Simulation summary

According to hybrid DFT (HSE06), Yb2Hf3O8 (P-1, no. 2) has a cell volume per atom of 13.5 A^3/atom.

At the r2SCAN+U level, Na2CeNiF8 (P-1, no. 2) shows a cell volume per atom of 13.0 A^3/atom.

At the DFT (r2SCAN) level, Gd4B2N5 (C2/m) shows a cell volume per atom of 12.9 A^3/atom.

According to DFT-PBEsol, SrCd2O3 (P-3m1) has a cell volume per atom of 14.1 A^3/atom.

At the DFT (r2SCAN) level, Nb2Mn4Si5 (Ibam, no. 72) shows a cell volume per atom of 13.2 A^3/atom.

At the hybrid DFT (HSE06) level, BeAu2SiSe4 (I-42m) shows a cell volume per atom of 22.2 A^3/atom.

At the r2SCAN+rVV10 level, WAsO4 (P3, no. 143) shows a cell volume per atom of 14.9 A^3/atom.

According to DFT-PBEsol, Sr3MoO6 (P2_1/c, no. 14) (at 4 GPa) has a cell volume per atom of 14.0 A^3/atom.